Calculated properties

GAM run on ZrIrP in Pnma, (100) surface, 9.7 Å film (remark: doubtful: it includes the strain energy of another functional's geometry) finished: surface energy γ = 2.55 J/m2
r2SCAN with HSE06 band edges run on Ti2Ni2GaSb in I-42d, C on Sb's site, in the growth that favours it most (remark: further charges may be stable) finished: energy of defect formation with the Fermi level at the gap centre = 4.83 eV